DFT results

DFT (r2SCAN) run on AgAu6Bi (P4/mmm) finished: DOS at the Fermi level (SOC included) = 0.37 per eV per atom
DFT (r2SCAN) run on BaPt3Si (P4mm) finished: DOS at the Fermi level (SOC included) = 0.16 per eV per atom
DFT (r2SCAN) run on WFe3Ir4 intermetallic (C2/m, no. 12) finished: DOS at the Fermi level (SOC included) = 0.63 per eV per atom, E_coh (SOC) = 6.04 eV/atom
DFT (r2SCAN) run on Mg2Sn5 intermetallic (P4/mbm, no. 127) finished: DOS at the Fermi level (SOC included) = 0.41 per eV per atom
r2SCAN+rVV10 run on CrTa2Se6 (C2/m) finished: DOS at the Fermi level (SOC included) = 0.28 per eV per atom
r2SCAN+rVV10 run on Y6InGe2Te3 (C2/m, no. 12) finished: DOS at the Fermi level (SOC included) = 0.30 per eV per atom
DFT (r2SCAN) run on MgZrPt4Zn2 intermetallic (P4/mmm, no. 123) finished: DOS at the Fermi level (SOC included) = 0.28 per eV per atom, E_coh (SOC) = 4.66 eV/atom
DFT (r2SCAN) run on MgHfCoRh (F-43m) finished: DOS at the Fermi level (SOC included) = 0.36 per eV per atom, E_coh (SOC) = 4.91 eV/atom
DFT (r2SCAN) run on SrCa2PdPt6B2 (R-3m, no. 166) finished: DOS at the Fermi level (SOC included) = 0.22 per eV per atom
DFT (r2SCAN) run on Pt2AlSn intermetallic (P21/m, no. 11) finished: DOS at the Fermi level (SOC included) = 0.32 per eV per atom
r2SCAN+rVV10 run on calcium bismuth oxide Ca10Bi4O3 (I4/mmm, no. 139) finished: DOS at the Fermi level (SOC included) = 0.39 per eV per atom
DFT (r2SCAN) run on Zr7Pt3 intermetallic (P63mc, no. 186) finished: DOS at the Fermi level (SOC included) = 0.98 per eV per atom, E_coh (SOC) = 6.20 eV/atom